* Ge27As24Te20Se29 glass: r2SCAN with HSE06's shift (remark: a learned potential made the glass) refractive index (1550 nm) 3.455
* amorphous Ge36Sb18Si15Se31: r2SCAN with HSE06's shift (remark: a learned potential made the glass) refractive index (1550 nm) 4.023
* amorphous Ge50Te36Se14: r2SCAN with HSE06's shift (remark: a learned potential made the glass) refractive index (1550 nm) 4.422
* amorphous Ge22Te58Se20: r2SCAN with HSE06's shift (remark: a learned potential made the glass) refractive index (1550 nm) 3.732
* amorphous In6Te76Se18: r2SCAN with HSE06's shift (remark: a learned potential made the glass) refractive index (1550 nm) 4.735
* Ge44Si13Te13S30 glass: r2SCAN with HSE06's shift (remark: a learned potential made the glass) refractive index (1550 nm) 3.662
* Ge30Te36Se34 glass: r2SCAN with HSE06's shift (remark: a learned potential made the glass) refractive index (1550 nm) 3.359
* Si42Sb5Te45S8 glass: r2SCAN with HSE06's shift (remark: a learned potential made the glass) refractive index (1550 nm) 3.056
* Ge17Te45Se38 glass: r2SCAN with HSE06's shift (remark: a learned potential made the glass) refractive index (1550 nm) 3.536
* Ge24Te26Se50 glass: r2SCAN with HSE06's shift (remark: a learned potential made the glass) refractive index (1550 nm) 2.802
* Ge15As16Te69 glass: r2SCAN with HSE06's shift (remark: a learned potential made the glass) refractive index (1550 nm) 4.305
* As30Se39S31 glass: r2SCAN with HSE06's shift (remark: a learned potential made the glass) refractive index (1550 nm) 2.643
* Ga22Sb6Te72 glass: r2SCAN with HSE06's shift (remark: a learned potential made the glass) refractive index (1550 nm) 4.096
* Ge7Sb10Te70S13 glass: r2SCAN with HSE06's shift (remark: a learned potential made the glass) refractive index (1550 nm) 4.420
* amorphous As16Se84: r2SCAN with HSE06's shift (remark: a learned potential made the glass) refractive index (1550 nm) 2.774
* As43Se57 glass: r2SCAN with HSE06's shift (remark: a learned potential made the glass) refractive index (1550 nm) 2.896